Calculated properties

La2Ni3ZnSi4 in P-4m2; DFT-r2SCAN; shear modulus: 72 GPa; elastic modulus (E): 182 GPa
Nb5Si3–Si(001) interface, with segregated As; r²SCAN with HSE06 band edges (remark: this method failed its lab check); electron Schottky barrier: 0.40 eV; hole Schottky barrier: 0.72 eV